Q: What does GGA-PBEsol give for TaNbP2 (Pc)?
A: The cell volume V is 124.0 Å³ and the number of formula units Z is 2.

Task: estimate the r²SCAN result for intermetallic V₃W (P4/mmm).
Answer: cell volume V (4 atoms) 55.88 Å³

Q: What does GGA-PBE give for B2 NiAl?
A: The cell volume V is 24.19 Å³, the number of formula units Z is 1 and the volume per atom is 12.09 Å³.

Task: estimate the GGA-PBE result for CsRbNaScF₆ (P4₂/mmc).
Answer: cell volume V (Z = 2) 349.1 Å³

Q: What does optB88-vdW give for NbW₃Te₈ (niobium tungsten telluride) (Pmm2)?
A: The cell volume V is 331.5 Å³, the number of formula units Z is 1 and the volume per atom is 27.62 Å³.

Q: What does GGA-PBEsol give for LiCN (Pnma)?
A: The cell volume V is 211.2 Å³, the number of atoms in the cell is 12 and the volume per atom is 17.60 Å³.

Q: What does r²SCAN give for NiPd₃Cu₈Si₄ (nickel palladium copper silicide) (Immm)?
A: The cell volume V (Z = 2) is 391.1 Å³.

Task: estimate the r²SCAN result for LaRuVSi₂ (lanthanum ruthenium vanadium silicide) (I-4m2).
Answer: cell volume V (10 atoms) 180.7 Å³ and volume per atom 18.07 Å³

Q: What does PBEsol+D3 give for Cs₂TeCl₄Br₂ (I4/mmm)?
A: The cell volume V is 573.3 Å³ and the number of atoms in the cell is 18.

Q: What does r²SCAN give for Rb₂Na₂TiSe₄ (rubidium sodium titanium selenide) (C222)?
A: The cell volume V is 622.0 Å³, the number of atoms in the cell is 18 and the volume per atom is 34.56 Å³.

Task: estimate the HSE result for BaSiTe₃ (P-1).
Answer: cell volume V 379.3 Å³ and number of atoms in the cell 10

Task: estimate the HSE result for Cd2BeSSe2 (P3m1).
Answer: cell volume V 142.2 Å³ and number of formula units Z 1

Q: What does r²SCAN give for intermetallic TaCo₆Ga (Fm-3m)?
A: The cell volume V is 380.5 Å³, the number of formula units Z is 4 and the volume per atom is 11.89 Å³.

Task: estimate the r²SCAN result for L12 Fe3Al (Pm-3m).
Answer: cell volume V (4 atoms) 48.36 Å³

Task: estimate the r²SCAN result for double perovskite Sr₂CoIrO₆ (I4/m).
Answer: cell volume V (20 atoms) 240.6 Å³ and volume per atom 12.03 Å³

Task: estimate the GGA-PBEsol result for LaAuSO₂ (P2₁).
Answer: cell volume V (10 atoms) 198.8 Å³

Task: estimate the PET-OMat-S (machine-learned potential) result for Ti₃MoSi₂ (titanium molybdenum silicide) (P-3m1).
Answer: cell volume V (6 atoms) 89.24 Å³

Task: estimate the r²SCAN result for ordered TiCo₂Ga₀.₅Al₀.₅ (P4/mmm).
Answer: cell volume V 98.48 Å³, number of atoms in the cell 8 and volume per atom 12.31 Å³

Task: estimate the GGA-PBE result for AgNbOH₃ (P-1).
Answer: cell volume V (12 atoms) 142.1 Å³

Q: What does PET-MAD-S 1.6 (machine-learned potential) give for BaMgF₄ (barium magnesium fluoride) (P4/mmm)?
A: The cell volume V is 86.50 Å³ and the number of atoms in the cell is 6.

Task: estimate the r²SCAN result for RuNi3Cu3Al (R3m).
Answer: cell volume V (hexagonal axes, 24 atoms) 278.8 Å³

Q: What does GGA-PBE give for intermetallic AgCuSn₂ (Pnnm)?
A: The cell volume V is 172.4 Å³ and the number of atoms in the cell is 8.

Q: What does r2SCAN+rVV10 give for SnSe₂ (tin selenide) (C2/m)?
A: The cell volume V is 2048 Å³ and the number of atoms in the cell is 78.

Task: estimate the PET-OMat-S (machine-learned potential) result for intermetallic ZrRh₂Ga (I4/mmm).
Answer: cell volume V 126.7 Å³ and number of formula units Z 2

Q: What does GGA-PBE give for Ti₂Mo₅CrN₈ (titanium molybdenum chromium nitride) (P3m1)?
A: The cell volume V is 156.6 Å³ and the number of atoms in the cell is 16.

Task: estimate the r2SCAN+U result for SrAcCrO₄ (strontium actinium chromium oxide) (I4mm).
Answer: cell volume V 194.0 Å³ and number of atoms in the cell 14

Q: What does r²SCAN give for In₂AsPS₆ (Imm2)?
A: The cell volume V is 509.3 Å³, the number of atoms in the cell is 20 and the volume per atom is 25.47 Å³.

Q: What does EAM (force field) give for CoAg6 (R-3m)?
A: The cell volume V (hexagonal axes) is 342.1 Å³, the number of formula units Z is 3 and the volume per atom is 16.29 Å³.

Q: What does PET-OMat-S (machine-learned potential) give for Cs₂CuNbS₄ (cesium copper niobium sulfide) (Fddd)?
A: The cell volume V (Z = 8) is 2067 Å³.

Q: What does r²SCAN give for ZrTaNb2N4 (P-6m2)?
A: The cell volume V (Z = 1) is 87.49 Å³.

Q: What does revPBE+D3 give for KVO₃ (potassium vanadium oxide) (Pbcm)?
A: The cell volume V is 321.0 Å³ and the number of formula units Z is 4.

Q: What does vdW-DF-C09 give for SrCuGe (strontium copper germanide) (P6₃/mmc)?
A: The cell volume V (6 atoms) is 137.7 Å³ and the volume per atom is 22.95 Å³.